DFT results

[PBEsol] AgAlSe₂ (P4₂/m, tetragonal): G_H = 4.94 GPa, Hill Young's modulus E_H = 12.92 GPa, elastic stiffness coefficient c11 = 16.68 GPa, elastic stiffness coefficient c12 = 5.83 GPa, elastic stiffness coefficient c13 = 4.44 GPa
[r2SCAN] Sr₂CaNbO₆ (C2/m, monoclinic): magnetic Curie temperature = 102 K, T_MF = 159 K, asymptotic Curie temperature = 156 K, spin wave (SW) bandwidth W_SW = 860 meV
[LDA] Na2FeRuSe6 (R-3): net magnetic moment μ = 0.23 μB per atom
[r2SCAN] NiBi (Cmcm, orthorhombic), single silicon impurity atom (remark: it replaces Bi): solution energy at the solubility limit = 1.38 eV, solute misfit volume = -4.7 Å³ per solute atom
[PBEsol] ZnCdC₂N₄ (P3̄m1, trigonal), superlattice with 3/3 periodicity: G_H = 24.19 GPa, Hill Young's modulus E_H = 67.53 GPa, median energy of optical excitations = 6.509 eV, Voigt-Reuss-Hill Poisson ratio ν_VRH = 0.396, v_L (polycrystal) = 5.565 km s⁻¹, v_t (polycrystal) = 2.308 km s⁻¹
[r2SCAN] Ca₄N₂Cl (R3̄m, rhombohedral): mean surface energy of the equilibrium morphology = 0.58 J m⁻², Wulff shape flatness = 1.25, elongation of the Wulff shape = 1, energy of formation for a particle 5 nanometres in size = -1.318 eV atom⁻¹
[r2SCAN] NiAs-type MnSe (112̄4) surface (P6₃/mmc, hexagonal): surface formation energy = 0.56 J m⁻²
[r2SCAN] CaY₂Ag (P4mm, tetragonal): magnetic moment on the calcium atom = 0.07 μ_B